First-principles data

- Th2NS (space group R-3m): r2SCAN total spin moment 0.00 μB per formula unit
- MnRuCl6 (space group No. 12): rev-vdW-DF2 (remark: another spin order may be lower) total spin moment 5.67 μB per formula unit
- Sr3Fe2WO9 (space group No. 194): r2SCAN total spin moment 0.00 μB per formula unit
- Fe3Au (space group No. 123): r2SCAN magnetic moment per formula unit 8.75 μB